Computed values

Q: What does r²SCAN give for NaCuCrS₃ [P2₁/m]?
A: The average net Bader charge per Na atom is 0.88 e, the average net Bader charge per Cu atom is 0.53 e, the average net Bader charge per Cr atom is 1.40 e and the average net Bader charge per S atom is -0.94 e.

Task: estimate the r2SCAN+rVV10 result for NaW₂O₂F₉ [P2/c].
Answer: average net Bader charge per Na atom 0.92 e, average net Bader charge per W atom 3.30 e, average net Bader charge per O atom -0.79 e and average net Bader charge per F atom -0.66 e

Task: estimate the r2SCAN+rVV10 result for Na2ScCl5 [Cmcm].
Answer: average net Bader charge per Na atom 0.89 e, average net Bader charge per Sc atom 2.03 e and average net Bader charge per Cl atom -0.76 e

Q: What does r²SCAN give for Sc6SbAs3S2 [C2/m]?
A: The average net Bader charge per Sc atom is 1.65 e, the average net Bader charge per Sb atom is -1.56 e, the average net Bader charge per As atom is -1.77 e and the average net Bader charge per S atom is -1.52 e.